Calculated properties

According to optB88-vdW, tau-MnAl (P4/mmm, No. 123) (remark: other calculations of this phase find no net moment) has a net moment of 2.33 μB per formula unit.

At the HISS level, monoclinic H1 O2 Sm1 (P21/m, No. 11) (remark: other calculations of this phase find no net moment) shows a net moment of 5.0 μB per formula unit.

According to PBEsol, hexagonal As1 Fe1 Mn1 (P-62m, No. 189) (remark: other calculations of this phase find no net moment) has a net moment of 4.21 μB per formula unit.

At the r²SCAN+D4 level, monoclinic Nb1 S4 Ta1 (Pm, No. 6) shows a net moment of 0.00 μB per formula unit.

According to PBEsol+U, orthorhombic Fe3 O5 Sr2 (Cmmm, No. 65) (remark: another spin order may be lower) has a net moment of 12.00 μB per formula unit.

At the r²SCAN+SOC level, tetragonal Mn1 S2 Zn1 (P-4m2, No. 115) shows a net moment of 0.00 μB per formula unit.

At the PBE level, cubic Ge1 Ir1 La1 (P213, No. 198) shows a net moment of 0.00 μB per formula unit.

At the AM05+U level, orthorhombic Ba1 Cu2 Eu1 Ga4 (Amm2, No. 38) (remark: another spin order may be lower) shows a net moment of 7.16 μB per formula unit.

According to r2SCAN, ThCo2 (P42/mmc) has a net moment of 0.00 μB per formula unit.

At the r²SCAN+U level, Sr4NiTaO8 (Cmmm) shows a net moment of 1.00 μB per formula unit.

According to r²SCAN+U, SrV4O9 (P4/n) (remark: the magnetic order is undecided) has a net moment of 0.00 μB per formula unit.

At the r2SCAN level, hexagonal Cu1 In1 Y1 (P-62m, No. 189) shows a net moment of 0.00 μB per formula unit.

At the HSE06 level, SrLaAlTiO6 (P4mm) shows a net moment of 0.00 μB per formula unit.

According to r2SCAN, tetragonal Al2 Te4 Zn1 (I-42m, No. 121) has a net moment of 0.00 μB per formula unit.

At the r2SCAN level, orthorhombic Cu2 La4 O8 Se2 W1 (Ccce, No. 68) shows a net moment of 0.00 μB per formula unit.

At the PBE level, tetragonal Br2 Cl3 Cs1 Pb2 (I4cm, No. 108) shows a net moment of 0.00 μB per formula unit.